compound, space group, theory, result
YRh2Ga, R-3m, DFT-r2SCAN, energy above the convex hull 0.0 meV per atom; energy of cohesion 5.35 eV/atom; D(E_F) 0.44 per eV per atom; Sommerfeld parameter γ from the bare DOS at E_F 4.12 mJ/(mol K²); crystal density 8.80 g cm⁻³
tetragonal Y₂Pd₂B₂CN, P4mm, DFT-r2SCAN, energy above the convex hull 73 meV per atom; energy of cohesion 6.06 eV/atom; D(E_F) 0.31 per eV per atom; Sommerfeld parameter γ from the bare DOS at E_F 5.76 mJ/(mol K²); crystal density 6.86 g cm⁻³
orthorhombic Au₆SnSb₂, Fdd2, DFT-r2SCAN, energy above the convex hull 69 meV per atom; energy of cohesion 3.19 eV/atom; D(E_F) 0.32 per eV per atom; Sommerfeld parameter γ from the bare DOS at E_F 6.84 mJ/(mol K²); crystal density 13 g cm⁻³; formation energy per atom including spin-orbit coupling 0.025 eV/atom
tetragonal Y₅AuIn₄, P4/mmm, DFT-r2SCAN, energy above the convex hull 27 meV per atom; energy of cohesion 4.03 eV/atom; D(E_F) 0.60 per eV per atom; Sommerfeld parameter γ from the bare DOS at E_F 14.1 mJ/(mol K²); crystal density 7.07 g cm⁻³; formation energy per atom including spin-orbit coupling -0.678 eV/atom